Simulation summary

DFT (r2SCAN) run on scandium titanium nitride Sc₅Ti₃N₈ (space group R-3m, #166) finished: volumetric mass density = 4.73 g/cm³, E_compound − E_competing phases = 4 meV per atom, crystal binding energy relative to isolated atoms = 6.62 eV atom⁻¹, DOS(EF) = 0.27 per eV per atom
DFT (r2SCAN) run on ZnCo₂O₃(O₂) (space group C2/m, #12), NSP calculation finished: volumetric mass density = 5.45 g/cm³, crystal binding energy relative to isolated atoms = 4.29 eV atom⁻¹
DFT (r2SCAN) run on zirconium ruthenium zinc silicide Zr₂Ru₅ZnSi₂ (space group P4/mbm, #127) (remark: elastically unstable) finished: volumetric mass density = 8.97 g/cm³
r2SCAN+rVV10 run on magnesium palladium telluride MgPdTe (space group F-43m, #216) finished: volumetric mass density = 6.75 g/cm³, E_compound − E_competing phases = 28 meV per atom, crystal binding energy relative to isolated atoms = 3.66 eV atom⁻¹, DOS(EF) = 0.03 per eV per atom
r2SCAN+rVV10 run on amorphous Sb₁₂In₁₁Te₇₇ (remark: a learned potential made the glass) finished: specific mass = 5.88 g/cm³
DFT (r2SCAN) run on Hg₂Ga₃AlIn₂ intermetallic (space group Immm, #71) finished: volumetric mass density = 8.130 g/cm³, average of the 12 shortest interatomic distances from the Hg site = 3.332 angstrom
DFT (r2SCAN) run on Fe₉Sn intermetallic (space group P4/mmm, #123) finished: volumetric mass density = 8.06 g/cm³, E_compound − E_competing phases = 91 meV per atom, crystal binding energy relative to isolated atoms = 4.43 eV atom⁻¹, DOS(EF) = 0.60 per eV per atom
DFT (r2SCAN) run on Mn₂GeAs (space group P-6m2, #187) finished: volumetric mass density = 6.39 g/cm³, E_compound − E_competing phases = 14 meV per atom, crystal binding energy relative to isolated atoms = 3.60 eV atom⁻¹, DOS(EF) = 0.36 per eV per atom